Simulation summary

formula	space group	functional	result
chromium silicon telluride	R3̄	r2SCAN+rVV10	unit cell volume (hexagonal axes) 837.0 Å³; number of formula units Z 6
Ti₂Al₅Ge	Cmmm	PBEsol	conventional cell volume 247.2 Å³; number of formula units Z 2
Sc₆GaTe₂	P6̄2m	r²SCAN	unit cell volume (9 atoms) 202.8 Å³
Ti₃VSi₈	Cm	r²SCAN	unit cell volume 331.3 Å³; number of atoms in the cell 24
Al7Ga2P3As6	Cm	PBE	cell volume V (36 atoms) 818.8 Å³
YRu₂Ge₂	I4/mmm	r²SCAN	unit-cell volume 176.4 Å³; number of atoms in the cell 10
B2 cesium iodide	-	PBE	conventional cell volume (Z = 1) 101.9 Å³
wurtzite-kesterite copper zinc silicon sulfide	-	vdW-DF3-opt1	volume of the unit cell 283.4 Å³; number of formula units Z 2